Calculated properties

We ran r2SCAN on tetragonal Ca2CuZn4Si3 [No. 115] and found that its elastic tensor component C11 is 152 GPa, its elastic tensor component C12 is 26.1 GPa, its elastic tensor component C13 is 51.4 GPa, its elastic tensor component C33 is 158 GPa and its elastic tensor component C66 is 36.6 GPa.
We ran r2SCAN on orthorhombic La2AuIn3 [No. 25] and found that its bulk modulus (K) is 57.9 GPa.
We ran r²SCAN shifted to the HSE06 gap on Sr3CaBi2O9 [P-1] and found that its refractive index at 589 nm for light polarized at 19° to a is 2.16, its n (λ = 589 nm, E at 12° to c) is 2.20 and its refractive index at 589 nm for light polarized at 23° to b is 2.23.
We ran r²SCAN with HSE06 band edges on S vacancy in FeAsS [P21/c] and found that its zero-phonon line for electron capture in charge state +1 is 0.68 eV, its relaxation energy E_rel (electron capture, initial charge +1) is 0.12 eV, its ⟨ħω⟩ (e⁻ capture, initial q = +1) is 27 meV, its lower-bound estimate of the Huang–Rhys parameter S for electron trapping in charge state +1 is 4.3, its classical barrier for nonradiative electron capture in the +1 charge state is 0.69 eV and its emission peak energy for radiative electron capture in charge state +1 is 0.56 eV.
We ran HSE06 on orthorhombic YNi4Ga [No. 65] and found that its wavenumber of the lowest-lying optical phonon at the Brillouin zone centre (negative if imaginary) is 102.9 cm⁻¹.
When monoclinic LiFeSiO4 [No. 7] is calculated with HSE06, the computed band gap is 4.45 eV.
Experimentally, O2 (solid) at ambient pressure has a refractive index of 1.25 (4 K). We ran r²SCAN+D4 on tetragonal O [No. 136] (at 2 GPa) and found that its strong-absorption onset (α = 10 μm⁻¹) is 6.646 eV, its R(589 nm) is 3.199 %, its index of refraction at 589 nm is 1.436, its optical constant k at λ = 589 nm is 0.000, its index of refraction at 193 nm is 1.876 and its optical constant k at λ = 193 nm is 0.077.
We ran r2SCAN on monoclinic Be2Si2BiAs3 [No. 5] and found that its E_form is -0.11 eV/atom.
When hexagonal Hf4GaSnC2 [No. 187] is calculated with r2SCAN, the Vzz at the C nucleus is 0.17 ×10²¹ V/m² and the C quadrupolar asymmetry parameter ηQ is 0.00.
When Rh3Zn [P4/mmm] is calculated with PBEsol (remark: doubtful), the mean Fermi velocity ⟨vF⟩ is 3.142 10⁵ m/s.
When NbZnAl [Amm2] is calculated with r2SCAN (remark: metallic, and in good metals electrons carry most of the heat), the Pugh's ductility index (B/G) is 1.41, the longitudinal sound velocity is 6.69 km/s, the shear wave velocity is 4.04 km/s, the Debye sound velocity vD is 4.47 km/s, the Debye temperature is 537 K and the minimum phonon thermal conductivity is 1.3 W m⁻¹ K⁻¹.
We ran LDA on KHSO3 [P-1] and found that its computed band gap is 4.73 eV.
When orthorhombic ScPdPtAg [No. 47] is calculated with r2SCAN, the mean interband ε″ (800–2500 nm) is 26.
We ran r2SCAN on orthorhombic Li3CuS2 [No. 72] and found that its minimum Cu–S interatomic distance is 2.15 Å and its minimum Li–S interatomic distance is 2.44 Å.
When ErHP4O12 [P21/c] is calculated with r2SCAN, the mean Bader effective charge QB of Er is 2.37 e, the mean Bader effective charge QB of H is 0.67 e, the mean Bader effective charge QB of P is 3.89 e and the mean Bader effective charge QB of O is -1.55 e.
We ran r²SCAN+rVV10 on rhombohedral Ba4ZrSe6 [No. 167] and found that its shear modulus of elasticity is 25.6 GPa, its Young's modulus is 64.2 GPa, its Poisson's ratio ν is 0.25, its D_calc is 5.33 g/cc, its bulk modulus (K) is 42.8 GPa and its elastic anisotropy index Aᵁ is 0.17.
We ran r²SCAN+rVV10 with HSE06 band edges on the NdSe(100)/ScF3(100) interface (remark: this method failed a lab check: a barrier's change between two metals on one substrate; 4f levels left out) and found that its Ec − EF at the interface is 0.78 eV and its EF − Ev at the interface is 8.02 eV.
When the orthorhombic Ca2BN2H(001) surface [No. 62] (Ca termination above N) is calculated with r2SCAN, the surface energy σ is 0.86 J/m2.
We ran r²SCAN+U on hexagonal Mn3TiO8 [No. 186] and found that its highest phonon frequency ω_max is 790 cm⁻¹, its average phonon frequency is 432 cm⁻¹, its Debye temperature from the mean phonon frequency is 828 K, its width of the widest forbidden frequency range between phonon bands is 18 cm⁻¹, its energy of zero-point lattice vibrations is 80.3 meV atom⁻¹ and its specific heat cv at 298 K is 0.611 kJ/(kg K).
When a (110)-oriented slab of Al2Se3 (about 7 Å thick, with S for the outermost Se) is calculated with r2SCAN, the electron affinity is 3.58 eV.
We ran r2SCAN on cubic NaSr4B3N6 [No. 229] and found that its optical dielectric constant is 3.81, its ionic dielectric constant is 8.27, its refractive index is 1.95, its double refraction is 0.000, its reflectance in the transparent region below the gap is 0.104 and its electronic polarizability αe is 24.7 Å³ per formula unit.
We ran r2SCAN on Y8Ge5Sb [I-4] and found that its slope of ln(magnetic moment) vs. ln(volume) is 4.55 and its bulk modulus (K) is 69.8 GPa.
When orthorhombic MnO3Cl [No. 36] is calculated with r²SCAN+rVV10, the minimum Mn–O interatomic distance is 1.56 Å and the minimum Mn–Cl interatomic distance is 2.08 Å.
We ran r2SCAN on tetragonal BaSr2Mg2 [No. 127] and found that its hyperbolic spectral bandwidth Δ(ħω) is 0.00 eV and its mean interband ε″ (800–2500 nm) is 31.